First-principles data

We ran r²SCAN+rVV10 on RbSbCl6 [C2/c, no. 15] and found that its first-neighbor distance r(Sb–Cl) is 2.39 angstrom and its first-neighbor distance r(Rb–Cl) is 3.49 angstrom.

We ran DFT-r2SCAN on BaNi2Ge [R-3m] and found that its first-neighbor distance r(Ni–Ge) is 2.41 angstrom and its first-neighbor distance r(Ba–Ni) is 3.10 angstrom.

We ran DFT-r2SCAN on Y6GeSi2S3 [C2/m, no. 12] and found that its first-neighbor distance r(Y–Ge) is 2.85 angstrom, its first-neighbor distance r(Y–Si) is 2.85 angstrom and its first-neighbor distance r(Y–S) is 2.87 angstrom.

We ran DFT-r2SCAN on Ba2Pd6Bi [C2/m, no. 12] and found that its dNN(Pd–Pd) is 2.70 angstrom, its first-neighbor distance r(Pd–Bi) is 2.76 angstrom and its first-neighbor distance r(Ba–Pd) is 3.11 angstrom.

We ran DFT-r2SCAN on BaAgIn2Pb [I4mm, no. 107] and found that its first-neighbor distance r(Ag–In) is 2.83 angstrom, its first-neighbor distance r(Ag–Pb) is 2.86 angstrom and its first-neighbor distance r(Ba–Pb) is 3.69 angstrom.

When Hf2TaAlB8 [P6/mmm, no. 191] is calculated with DFT-r2SCAN, the dNN(B–B) is 1.78 angstrom, the first-neighbor distance r(Al–B) is 2.40 angstrom, the first-neighbor distance r(Ta–B) is 2.43 angstrom and the first-neighbor distance r(Hf–B) is 2.47 angstrom.

When ZrCuAl [Imm2, no. 44] is calculated with DFT-r2SCAN, the first-neighbor distance r(Cu–Al) is 2.44 angstrom, the first-neighbor distance r(Zr–Cu) is 2.88 angstrom and the first-neighbor distance r(Zr–Al) is 2.90 angstrom.

We ran r²SCAN+U+rVV10 on CuPd2F6 [C2/c, no. 15] and found that its first-neighbor distance r(Cu–F) is 1.90 angstrom and its first-neighbor distance r(Pd–F) is 1.98 angstrom.

We ran DFT-r2SCAN on β-K2SO4-type Tl2SeO4 and found that its first-neighbor distance r(Se–O) is 1.65 angstrom and its first-neighbor distance r(Tl–O) is 2.65 angstrom.

When SrCaPd2Zn [Imm2, no. 44] is calculated with DFT-r2SCAN, the first-neighbor distance r(Pd–Zn) is 2.60 angstrom, the first-neighbor distance r(Sr–Pd) is 3.09 angstrom and the first-neighbor distance r(Ca–Pd) is 3.12 angstrom.

When CsPbHoCl6 [P312, no. 149] is calculated with r²SCAN+rVV10, the first-neighbor distance r(Ho–Cl) is 2.63 angstrom, the first-neighbor distance r(Pb–Cl) is 2.88 angstrom and the first-neighbor distance r(Cs–Cl) is 3.43 angstrom.

We ran DFT-r2SCAN on Ba5Ga2As [I4/mcm, no. 140] and found that its dNN(Ga–Ga) is 2.53 angstrom, its first-neighbor distance r(Ba–Ga) is 3.49 angstrom and its first-neighbor distance r(Ba–As) is 3.61 angstrom.